With r2SCAN+U, we obtain for monoclinic Ca2Mn(AsO4)2·2H2O (P2_1/c, #14) an electron effective mass me* at 11° to [101] of 0.46 m₀, an electron effective mass me* at 9° to [10−1] of 0.48 m₀ and an effective electron mass in the b direction of 0.49 m₀.
With HSE06, we obtain for RhTeS2 (C2/m) (+2.4% biaxial strain in the (001) plane) a N(E) within ~0.2 eV of EF of 0.271 states/eV per atom and a ⟨vF⟩ of 6.592 10⁵ m/s.
With r²SCAN, we obtain for hexagonal CaPd5 (P6/mmm, #191) a reflectance at a wavelength of 450 nm of 56 %, a reflectance at a wavelength of 550 nm of 63 %, a reflectance at a wavelength of 633 nm of 66 % and a reflectance at a wavelength of 650 nm of 67 %.
With r2SCAN with HSE06 band edges, we obtain for an interstitial hydrogen atom in rhombohedral MgZnSeS (R3m, #160) (under the most favorable growth conditions for the defect) a formation energy for EF in the middle of the band gap of 2.01 eV.
With r²SCAN, we obtain for orthorhombic HfTi5Pt6 (Cmmm, #65) a volume of 15.8 Å³ per atom.
Calculations on interstitial potassium in monoclinic K3BAs2 (C2/c, #15) with DD-RSH-CAM yield a transition level ε(+/0) measured from the VBM of 2.67 eV and a transition level ε(+/0) measured down from the CBM of 0.14 eV.
With r²SCAN, we obtain for tetragonal CrHfF6 (I4/mmm, #139) (non-spin-polarized) an energy difference ΔE relative to the ferromagnetically initialised solution of 2909 meV per Cr atom.
Calculations on orthorhombic La12GaSi5 (Immm, #71) with r²SCAN yield a Fermi-level DOS projected onto La 5d orbitals (per eV per La atom) of 0.92, a Fermi-level DOS projected onto La 4f orbitals (per eV per La atom) of 0.081, a Fermi-level DOS projected onto Ga 4s orbitals (per eV per Ga atom) of 0.012, a Fermi-level DOS projected onto Ga 4p orbitals (per eV per Ga atom) of 0.23 and a Fermi-level DOS projected onto Si 3p orbitals (per eV per Si atom) of 0.16.
With PET-OMat-S (machine-learned potential), we obtain for tetragonal TiAu4 (I4/m, #87) a volume of 17.3 Å³ per atom.
Calculations on conduction-band electrons in triclinic BaAg2SnSe3S (P1, #1) with r2SCAN with spin–orbit coupling (remark: The undoped crystal's own electrons and holes change the coefficient by 10 μV/K or more up to 10¹⁸ per cm³ at 600 K and up to 10¹⁹ at 900 K, and the second set's often at heavier doping and lower temperature too. Those values hang on the gap, and on giving electrons and holes the same relaxation time. r2SCAN usually makes a gap too narrow. HSE06 gives these bands a gap of 0.98 eV) yield a thermopower at 300 K for a doping level of 1e+18 cm⁻³ of -338 μV/K, a thermopower at 300 K for a doping level of 1e+19 cm⁻³ of -156 μV/K, a thermopower at 300 K for a doping level of 1e+20 cm⁻³ of -47 μV/K and a thermopower at 300 K for a doping level of 1e+21 cm⁻³ of -48 μV/K.
With PBE0, we obtain for rhombohedral Cu3VS3Se (R3m, #160) a calculated width of the largest electronic gap close to EF of 2.633 eV and a calculated occupied-unoccupied gap of 2.633 eV.
Calculations on KYS2 (R-3m) with r2SCAN+rVV10 yield a CBM effective mass of 0.57 m₀.
With GGA-PBEsol, we obtain for rhombohedral BaAl2TiO6 (R-3, #148) (remark: without LO-TO splitting) an ω_max(Γ) of 656 cm⁻¹.
Calculations on monoclinic Hg2CdS3 (Cc, #9) with r2SCAN+rVV10 and r2SCAN yield a single-crystal elastic constant C11 of 86.1 GPa, a single-crystal elastic constant C12 of 52.9 GPa, a single-crystal elastic constant C13 of 48.3 GPa, a single-crystal elastic constant C22 of 86.1 GPa, a single-crystal elastic constant C23 of 48.4 GPa and a single-crystal elastic constant C33 of 91.2 GPa.
With r²SCAN, we obtain for orthorhombic RuAsP (Pmn2_1, #31) (biaxial ε∥ = +1%, (001) plane) a cell length a of 2.977 Å, a lattice constant b of 5.336 Å, a c lattice constant of 6.027 Å, a D_calc of 7.181 g/cm³, an avg. NN distance rNN of 2.359 Å and a min. Ru–1NN distance of 2.348 Å. As measured, unstrained RuAsP (loellingite, Pnnm) has a density of 7.41 g/cm³ (298 K).
With r²SCAN, we obtain for the (110) surface of B2 TaRu (Pm-3m) (ending in TaRu over TaRu) a work function φ of 4.47 eV.
Calculations on tetragonal RbNaS (P4/nmm, #129) (uniaxial [001] strain of -1%) with GGA-PBEsol yield a calculated bandgap energy of 2.38 eV.
Calculations on the (101) surface of SrGaAlSe4 (P4/nbm) (9.6 Å film) with HSE12 yield an E_vac − E_VBM of 6.53 eV.
Calculations on K2PbCl4F2 (C2/m) with r2SCAN+rVV10 yield a Cl 3p electron count per atom (filled states) of 5.5, a VBM-referenced center of mass of the occupied Cl 3p partial DOS of -1.17 eV, a F 2p electron count per atom (filled states) of 5.6 and a VBM-referenced center of mass of the occupied F 2p partial DOS of -2.17 eV.
Calculations on orthorhombic Ga5P4Sb (Imm2, #44) ((100) in-plane biaxial strain of +1%, no out-of-plane cell relaxation) with r²SCAN yield an energy difference ΔE with respect to the unstrained lattice of 2.642 meV atom⁻¹ and a half-trace of the in-plane stress tensor (compression negative) of 1.895 GPa.
With r²SCAN, we obtain for Mo3Mn3C (Fd-3m) an average QTAIM atomic volume of Mo of 14.8 Å³, an average QTAIM atomic volume of Mn of 12.2 Å³ and an average QTAIM atomic volume of C of 9.5 Å³.
With r²SCAN, we obtain for YSc4Pd5 (P4/mmm) a main component Vzz of the EFG tensor at Y of -5.88 ×10²¹ V/m² and a ηQ(Y) of 0.00.
Calculations on cubic Mn2CoAl (F-43m, #216) (biaxial ε∥ = -3%, (110) plane) with GGA-PBEsol (remark: doubtful) yield a volume of 10.7 Å³ per atom.
Calculations on conduction-band electrons in orthorhombic Ga4BiAs3 (Amm2, #38) with HSE06 with spin–orbit coupling yield a thermopower at 300 K for a doping level of 1e+18 cm⁻³ of -54 μV/K, a thermopower at 300 K for a doping level of 1e+19 cm⁻³ of -111 μV/K and a thermopower at 300 K for a doping level of 1e+20 cm⁻³ of -39 μV/K.
Calculations on CuGa3As2Se2 (P-4m2) with N12-SX yield a calculated Eg^dir of 1.018 eV.
Calculations on Mg3Bi (I4/mmm) with r²SCAN yield a Drude plasma frequency of 7.04 eV, a √⟨v_F²⟩ of 11.3 ×10⁵ m/s, a ρ·λ of 11.5 ×10⁻¹⁶ Ω m², a minimum plasma energy ħω_p of 6.58 eV, a largest intraband plasma frequency of 7.89 eV and a resistivity × MFP along the best axis of 9.53 ×10⁻¹⁶ Ω m².
With r2SCAN and r2SCAN+rVV10, we obtain for orthorhombic Ag3NbSe2S2 (Cmm2, #35) (remark: signs depend on the cell's orientation) an ionic part of the EO coefficient r33 of -0.16 pm/V, an ionic part of the EO coefficient r51 of 0.07 pm/V, an ionic part of the EO coefficient r23 of -0.02 pm/V, an ionic part of the EO coefficient r13 of 0.35 pm/V and an ionic part of the EO coefficient r42 of -0.20 pm/V.
Calculations on cubic CaSiF6 (Fm-3m, #225) with r²SCAN yield a bulk/shear modulus ratio of 2.41, a longitudinal acoustic velocity of 6.61 km/s, a shear wave velocity of 3.42 km/s, a Debye-averaged speed of sound of 3.83 km/s, a θ_Debye of 460 K and an amorphous limit of the lattice thermal conductivity of 1.2 W/(m K).
With r²SCAN, we obtain for rhombohedral MgGaGe (R-3m, #166) a reflectance trough wavelength of 660 nm and a reflectivity at the dip of 55 %.
With r2SCAN+rVV10, we obtain for orthorhombic AgAsSe (Pnma, #62) a density of states at the Fermi level of 0.076 per eV per atom.
With GGA-PBEsol, we obtain for Rb3AuCl2 (Immm) (remark: without LO-TO splitting) an ω_max(Γ) of 123 cm⁻¹.
With r2SCAN+rVV10, we obtain for amorphous aluminum silicon oxide (Al0.67Si0.33O1.665) (remark: a learned potential made the glass; this method failed its lab check; its conductivities tend to be low) an AF thermal conductivity at 600 K of 1.42 W/(m K).